DFT results

r2SCAN predicts that CuIrO2 (P2/m) has a unit cell volume of 182.1 Å³ and a number of formula units Z of 4.
r2SCAN predicts that Rb2NaInCl6 (Fm-3m) has a cell volume V (Z = 4) of 1131 Å³.
PBEsol gives Pt5Al (P4/mmm) a volume of the unit cell of 88.31 Å³ and a number of formula units Z of 1.
SevenNet-l3i5 (machine-learned potential) gives BiAuF6 (Fm-3m) a volume of the unit cell (32 atoms) of 668.7 Å³ and a volume per atom of 20.90 Å³.
PBEsol predicts that Li2AgF6 (P-42_1m) has a volume of the conventional unit cell (Z = 2) of 213.3 Å³.
PBEsol predicts that Zr2TaC2N (I4/mmm) has a unit-cell volume of 142.5 Å³ and a number of formula units Z of 2.
r2SCAN gives Mg5Ir6Al (Immm) a conventional cell volume (Z = 2) of 347.6 Å³ and a volume per atom of 14.48 Å³.
r2SCAN predicts that ScNiSn (P6_3mc) has a cell volume of 109.3 Å³, a number of formula units Z of 2 and a volume per atom of 18.21 Å³.
GFN1-xTB (tight binding) gives Ge3SiC2 (P3m1) a cell volume V (6 atoms) of 104.2 Å³.
MACE-MPA-0 (machine-learned potential) gives GdN (Fm-3m) a unit cell volume (8 atoms) of 124.3 Å³ and a volume per atom of 15.54 Å³.
r2SCAN gives CaAg3Ge2 (Immm) a volume of the unit cell (24 atoms) of 477.8 Å³.
EAM (force field) predicts that Co6PdNi (Pmm2) has a unit cell volume of 93.19 Å³, a number of formula units Z of 1 and a volume per atom of 11.65 Å³.
PBE predicts that KBiTi2O6 (Amm2) has a cell volume V (Z = 2) of 254.7 Å³.
r2SCAN gives BaCa7Ta12O38 (R3) a conventional cell volume (hexagonal axes, 174 atoms) of 2441 Å³.
r2SCAN gives CaMg3Cd2P4 (P-3m1) a volume of the unit cell (Z = 1) of 208.7 Å³.
r2SCAN+U predicts that VMoO3 (R-3) has a unit cell volume (hexagonal axes, Z = 6) of 331.2 Å³.